Simulation summary

ScGa2 in #74 | r²SCAN | root-mean-square displacement of Sc along one axis at 0 K 0.046 Å | root-mean-square displacement of Ga along one axis at 0 K 0.044 Å
MgV2O4 in #88 | r2SCAN+U | root-mean-square displacement of Mg along one axis at 0 K 0.048 Å | root-mean-square displacement of V along one axis at 0 K 0.038 Å | root-mean-square displacement of O along one axis at 0 K 0.052 Å
Na4VO4(OH) in #62 | r²SCAN | root-mean-square displacement of Na along one axis at 0 K 0.069 Å | root-mean-square displacement of V along one axis at 0 K 0.042 Å | root-mean-square displacement of O along one axis at 0 K 0.068 Å | root-mean-square displacement of H along one axis at 0 K 0.153 Å
FeS2O6 in P-1 | r2SCAN+U | root-mean-square displacement of Fe along one axis at 0 K 0.046 Å | root-mean-square displacement of S along one axis at 0 K 0.048 Å | root-mean-square displacement of O along one axis at 0 K 0.066 Å
CsYbS2 in #166 | r2SCAN+rVV10 | root-mean-square displacement of Cs along one axis at 0 K 0.046 Å | root-mean-square displacement of Yb along one axis at 0 K 0.034 Å | root-mean-square displacement of S along one axis at 0 K 0.052 Å
MgSn3Se4 in R-3m | r2SCAN+rVV10 | root-mean-square displacement of Mg along one axis at 0 K 0.066 Å | root-mean-square displacement of Sn along one axis at 0 K 0.046 Å | root-mean-square displacement of Se along one axis at 0 K 0.047 Å
BaInAlF6 in #156 | r²SCAN | root-mean-square displacement of Ba along one axis at 0 K 0.042 Å | root-mean-square displacement of In along one axis at 0 K 0.048 Å | root-mean-square displacement of Al along one axis at 0 K 0.048 Å | root-mean-square displacement of F along one axis at 0 K 0.069 Å
Ba2GaSnP in #11 | r2SCAN+rVV10 | root-mean-square displacement of Ba along one axis at 0 K 0.042 Å | root-mean-square displacement of Ga along one axis at 0 K 0.048 Å | root-mean-square displacement of Sn along one axis at 0 K 0.043 Å | root-mean-square displacement of P along one axis at 0 K 0.055 Å
K2PdP2 in #63 | r2SCAN+rVV10 | root-mean-square displacement of K along one axis at 0 K 0.067 Å | root-mean-square displacement of Pd along one axis at 0 K 0.044 Å | root-mean-square displacement of P along one axis at 0 K 0.058 Å
Ta2Pt3S8 in #55 | r²SCAN | root-mean-square displacement of Pt along one axis at 0 K 0.031 Å | root-mean-square displacement of Ta along one axis at 0 K 0.030 Å | root-mean-square displacement of S along one axis at 0 K 0.046 Å
Ag2GaAlS4 in #82 | r²SCAN | root-mean-square displacement of Ag along one axis at 0 K 0.054 Å | root-mean-square displacement of Ga along one axis at 0 K 0.044 Å | root-mean-square displacement of Al along one axis at 0 K 0.052 Å | root-mean-square displacement of S along one axis at 0 K 0.053 Å
YTeO3(NO3) in #64 | r2SCAN+rVV10 | root-mean-square displacement of Y along one axis at 0 K 0.038 Å | root-mean-square displacement of N along one axis at 0 K 0.059 Å | root-mean-square displacement of Te along one axis at 0 K 0.033 Å | root-mean-square displacement of O along one axis at 0 K 0.069 Å
BaAgSb in P63/mmc | r2SCAN+rVV10 | root-mean-square displacement of Ba along one axis at 0 K 0.041 Å | root-mean-square displacement of Ag along one axis at 0 K 0.045 Å | root-mean-square displacement of Sb along one axis at 0 K 0.040 Å
rock-salt KCl in #225 | r2SCAN+rVV10 | root-mean-square displacement of K along one axis at 0 K 0.065 Å | root-mean-square displacement of Cl along one axis at 0 K 0.066 Å
Ag2CuTaTe4 in #111 | r2SCAN+rVV10 | root-mean-square displacement of Ag along one axis at 0 K 0.048 Å | root-mean-square displacement of Cu along one axis at 0 K 0.050 Å | root-mean-square displacement of Ta along one axis at 0 K 0.033 Å | root-mean-square displacement of Te along one axis at 0 K 0.041 Å
rock-salt MnO in Fm-3m | r2SCAN+U | root-mean-square displacement of Mn along one axis at 0 K 0.043 Å | root-mean-square displacement of O along one axis at 0 K 0.058 Å
Cu3In2(PO4)4 in #14 | r²SCAN | root-mean-square displacement of Cu along one axis at 0 K 0.043 Å | root-mean-square displacement of In along one axis at 0 K 0.034 Å | root-mean-square displacement of P along one axis at 0 K 0.040 Å | root-mean-square displacement of O along one axis at 0 K 0.057 Å
NaDyPd6O8 in #200 | r²SCAN | root-mean-square displacement of Na along one axis at 0 K 0.068 Å | root-mean-square displacement of Dy along one axis at 0 K 0.032 Å | root-mean-square displacement of Pd along one axis at 0 K 0.031 Å | root-mean-square displacement of O along one axis at 0 K 0.053 Å
ZnAl10O16 in R3m | r²SCAN | root-mean-square displacement of Zn along one axis at 0 K 0.038 Å | root-mean-square displacement of Al along one axis at 0 K 0.042 Å | root-mean-square displacement of O along one axis at 0 K 0.049 Å
CuGa3P2Se2 in #115 | r²SCAN | root-mean-square displacement of Cu along one axis at 0 K 0.052 Å | root-mean-square displacement of Ga along one axis at 0 K 0.042 Å | root-mean-square displacement of P along one axis at 0 K 0.047 Å | root-mean-square displacement of Se along one axis at 0 K 0.041 Å
RbMgI3 in Pnma | r2SCAN+rVV10 | root-mean-square displacement of Rb along one axis at 0 K 0.057 Å | root-mean-square displacement of Mg along one axis at 0 K 0.067 Å | root-mean-square displacement of I along one axis at 0 K 0.047 Å
Ca2VN3 in #15 | r²SCAN | root-mean-square displacement of Ca along one axis at 0 K 0.049 Å | root-mean-square displacement of V along one axis at 0 K 0.036 Å | root-mean-square displacement of N along one axis at 0 K 0.060 Å
CaPtIn in #62 | r²SCAN | root-mean-square displacement of Ca along one axis at 0 K 0.053 Å | root-mean-square displacement of Pt along one axis at 0 K 0.035 Å | root-mean-square displacement of In along one axis at 0 K 0.038 Å
BeAs2 in #15 | r²SCAN | root-mean-square displacement of Be along one axis at 0 K 0.066 Å | root-mean-square displacement of As along one axis at 0 K 0.039 Å